YNi12B6 [R-3m] by r2SCAN -> plasma energy 3.3 eV, root mean square Fermi speed 0.30 ×10⁶ m/s, states of both spins at Fermi level 0.45 per eV per atom, electron phonon coupling lambda 0.26, transport electron phonon coupling 0.26, phonon energy below which half of the transport coupling lies 24 meV
intermetallic Sr₂MgAu₄Al₃ [P4̄m2, tetragonal] by PBEsol + spin-orbit coupling -> plasma energy 4.3 eV, root mean square Fermi speed 0.53 ×10⁶ m/s, coupling weighted logarithmic mean phonon energy 7.5 meV, coupling weighted root mean square phonon energy 14 meV, lambda times mean square phonon energy 120 meV², phonon energy below which half of lambda lies 6.5 meV
intermetallic Ba₄PtGa₃ [Pmm2, orthorhombic] by PBEsol + spin-orbit coupling -> plasma energy 2.2 eV, root mean square Fermi speed 0.27 ×10⁶ m/s, coupling weighted logarithmic mean phonon energy 6.6 meV, coupling weighted root mean square phonon energy 8.6 meV, lambda times mean square phonon energy 59 meV², phonon energy below which half of lambda lies 6.6 meV
Ti4CN [P21/c] by r2SCAN -> plasma energy 3.5 eV, root mean square Fermi speed 0.33 ×10⁶ m/s, states of both spins at Fermi level 0.53 per eV per atom, electron phonon coupling lambda 0.35, transport electron phonon coupling 0.36, phonon energy below which half of the transport coupling lies 31 meV
intermetallic Ca₃Zn₃Al [Cmcm, orthorhombic] by r2SCAN -> plasma energy (a) 4.4 eV, plasma energy (b) 2.3 eV, plasma energy (c) 3.5 eV
intermetallic TiNiIrZn [I4̄m2, tetragonal] by r2SCAN -> plasma energy 4.6 eV, root mean square Fermi speed 0.57 ×10⁶ m/s, coupling weighted logarithmic mean phonon energy 17 meV, coupling weighted root mean square phonon energy 22 meV, lambda times mean square phonon energy 100 meV², phonon energy below which half of lambda lies 19 meV
ZrCu₂P₂ (zirconium copper phosphide) [P3̄m1, trigonal] by r2SCAN -> plasma energy 2.7 eV, root mean square Fermi speed 0.63 ×10⁶ m/s, states of both spins at Fermi level 0.11 per eV per atom, electron phonon coupling lambda 0.13, transport electron phonon coupling 0.15, phonon energy below which half of the transport coupling lies 18 meV
Pd2PtAg [Cmmm] by PBEsol + spin-orbit coupling -> plasma energy 5.7 eV, root mean square Fermi speed 0.43 ×10⁶ m/s, coupling weighted logarithmic mean phonon energy 14 meV, coupling weighted root mean square phonon energy 16 meV, lambda times mean square phonon energy 59 meV², phonon energy below which half of lambda lies 14 meV
SrCoSi (strontium cobalt silicide) [P4/nmm, tetragonal] by r2SCAN -> plasma energy 3.3 eV, root mean square Fermi speed 0.46 ×10⁶ m/s, coupling weighted logarithmic mean phonon energy 20 meV, coupling weighted root mean square phonon energy 26 meV, lambda times mean square phonon energy 120 meV², phonon energy below which half of lambda lies 19 meV
HfAu3 [Pmmn] by r2SCAN -> plasma energy (a) 4.6 eV, plasma energy (b) 5.8 eV, plasma energy (c) 3.7 eV
Nb₄GaSnC₂ (niobium gallium tin carbide) [P6̄m2, hexagonal] by PBEsol + spin-orbit coupling -> plasma energy 4.7 eV, root mean square Fermi speed 0.52 ×10⁶ m/s, coupling weighted logarithmic mean phonon energy 24 meV, coupling weighted root mean square phonon energy 35 meV, lambda times mean square phonon energy 590 meV², phonon energy below which half of lambda lies 23 meV